Calculated properties

At the r²SCAN level, Ga2ZnCu5 [I4/mmm, no. 139] shows a quadrupole coupling size (Ga) of 5.83 MHz and a highest NQR line (Ga) of 3.25 MHz. According to r²SCAN, Al2La5Sb [I4/mcm, no. 140] has a quadrupole coupling size (Sb) of 17.9 MHz and a highest NQR line (Sb) of 5.36 MHz. According to r²SCAN, LaCaON [Pbcm, no. 57] has a quadrupole coupling size (La) of 68.2 MHz, a highest NQR line (La) of 13.7 MHz, a field gradient Vzz (O) of 1.72 ×10²¹ V/m², a field gradient's asymmetry (O) of 0.31, a quadrupole coupling size (O) of 1.06 MHz and a highest NQR line (O) of 0.313 MHz. According to r2SCAN+U+rVV10, Mn3CuO8 [R-3m, no. 166] has a quadrupole coupling size (Mn) of 16.6 MHz and a highest NQR line (Mn) of 4.98 MHz. According to r²SCAN, LaPd6B [R-3m] has a quadrupole coupling size (Pd) of 99.9 MHz, a highest NQR line (Pd) of 28.0 MHz, a field gradient Vzz (B) of -0.16 ×10²¹ V/m², a field gradient's asymmetry (B) of 0.00, a quadrupole coupling size (B) of 0.154 MHz and a highest NQR line (B) of 0.077 MHz. According to r2SCAN+rVV10, C14H11ClN4O2S [P-1, no. 2] has a quadrupole coupling size (Cl) of 70.2 MHz and a highest NQR line (Cl) of 35.2 MHz. According to r2SCAN+U, CrMnCoO4 [Imma, no. 74] has a quadrupole coupling size (Mn) of 2.66 MHz, a highest NQR line (Mn) of 0.773 MHz, a field gradient Vzz (Cr) of -2.07 ×10²¹ V/m², a field gradient's asymmetry (Cr) of 0.75, a quadrupole coupling size (Cr) of 7.49 MHz and a highest NQR line (Cr) of 4.08 MHz. According to r²SCAN, CaBaGe2 [Pnma, no. 62] has a quadrupole coupling size (Ca) of 1.66 MHz and a highest NQR line (Ca) of 0.340 MHz. According to r²SCAN, Ir6RuMn2 [P-1, no. 2] has a quadrupole coupling size (Ru) of 42.4 MHz and a highest NQR line (Ru) of 12.3 MHz. At the r²SCAN level, InAu6Mn [C2/m, no. 12] shows a quadrupole coupling size (In) of 57.7 MHz and a highest NQR line (In) of 9.38 MHz. At the r²SCAN level, orthorhombic barium vanadium sulfide [Cmc21, no. 36] shows a quadrupole coupling size (V) of 11.3 MHz and a highest NQR line (V) of 2.42 MHz. According to r2SCAN+rVV10, RbKSiTe2S [C2/m] has a quadrupole coupling size (K) of 1.51 MHz, a highest NQR line (K) of 0.851 MHz, a field gradient Vzz (Si) of -2.40 ×10²¹ V/m², a field gradient's asymmetry (Si) of 0.84, a field gradient Vzz (S) of -13.1 ×10²¹ V/m² and a field gradient's asymmetry (S) of 0.45. According to r²SCAN, MoNbBa2N5 [Cmc21, no. 36] has a quadrupole coupling size (Mo) of 4.79 MHz and a highest NQR line (Mo) of 1.37 MHz. At the r²SCAN level, Al3MnLa2 [P63/mmc, no. 194] shows a quadrupole coupling size (Mn) of 6.31 MHz, a highest NQR line (Mn) of 1.86 MHz, a field gradient Vzz (Al) of 1.59 ×10²¹ V/m², a field gradient's asymmetry (Al) of 0.99, a quadrupole coupling size (Al) of 5.65 MHz and a highest NQR line (Al) of 1.50 MHz. At the r²SCAN level, Ga2Rh2Y [I4/mmm, no. 139] shows a quadrupole coupling size (Ga) of 7.85 MHz and a highest NQR line (Ga) of 3.93 MHz. According to r2SCAN+rVV10, TaI2Br3 [Pmmn, no. 59] has a quadrupole coupling size (I) of 635 MHz and a highest NQR line (I) of 177 MHz.